[DFT-PBEsol] MgYAgAu [I4/mmm, no. 139]: conventional cell volume = 322.4 Å³, number of atoms in the cell = 16, volume per atom = 20.15 Å³
[DFT-HSE06] Li3Hg2In3SeS7 [P1, no. 1]: conventional cell volume (16 atoms) = 383.9 Å³, volume per atom = 24.00 Å³
[DFT-HSE06] LuNi2TaO6 [R3]: conventional cell volume (hexagonal axes, Z = 3) = 339.3 Å³
[DFT (LDA)] K2TiTaO6 [Fm-3m, no. 225]: conventional cell volume = 480.5 Å³, number of formula units Z = 4
[DFT-r2SCAN] AcAg2InF8 [P2/m, no. 10]: conventional cell volume = 184.1 Å³, number of formula units Z = 1
[DFT-r2SCAN] Mn4Nb8O7 [Cmmm, no. 65]: conventional cell volume (Z = 2) = 486.8 Å³, volume per atom = 12.81 Å³
[PET-OMAD-S (machine-learned potential)] MgSbS2I [C2/m, no. 12]: conventional cell volume (Z = 4) = 486.5 Å³
[optB86b-vdW] Pb2Se3 [C2/m]: conventional cell volume (Z = 2) = 291.0 Å³, volume per atom = 29.10 Å³
[DFT-r2SCAN] BaMgSc2Al2Si2O12 [C2, no. 5]: conventional cell volume = 502.8 Å³, number of formula units Z = 2, volume per atom = 12.57 Å³
[DFT-r2SCAN] RbVCl3 [P63/mmc, no. 194]: conventional cell volume (Z = 2) = 258.2 Å³
[DFT-HSE06] TaWMo2Ru2Pt2 [Cmmm]: conventional cell volume = 238.6 Å³, number of formula units Z = 2
[MACE-MPA-0 (machine-learned potential)] Co3NiSi8 [R-3m, no. 166]: conventional cell volume (hexagonal axes) = 469.9 Å³, number of formula units Z = 3